## TiIn in Pm-3m
GGA-PBE results
remark: doubtful
total magnetic moment: 0.39 μB per formula unit